With r²SCAN, we obtain for WMoIrPt in Pmmm (remark: metallic, and in good metals electrons carry most of the heat) an electronic thermal conductivity from the Wiedemann–Franz law at 300 K of 52 W/(m·K), a K/G of 1.74, a longitudinal wave speed c$_{L}$ of 5.61 km s⁻¹, a shear wave velocity of 3.20 km s⁻¹, an average sound velocity of 3.56 km s⁻¹, a Θ$_{D}$ of 430 K and a κ$_{L}$,min of 1.1 W/(m·K).